DFT results

Calculations on Mo2AlCsO8 (P-3m1, trigonal) with r²SCAN yield a volume of the unit cell (12 atoms) of 217.6 Å³.

Calculations on InNb2C (R3m, rhombohedral) with BEEF-vdW yield a volume of the unit cell (hexagonal axes) of 191.9 Å³, a number of atoms in the cell of 12 and a volume per atom of 15.99 Å³.

With r²SCAN, we obtain for Y2N (P-3m1, trigonal) a volume of the unit cell of 63.36 Å³ and a number of formula units Z of 1.

With PET-OMat-S (machine-learned potential), we obtain for Cu2Y2Te (P-6m2, hexagonal) a volume of the unit cell (Z = 1) of 116.7 Å³.